Task: estimate the r2SCAN+rVV10 result for Pb3Te2Se (P-3m1).
Answer: average volume per atom 32.3 Å3/atom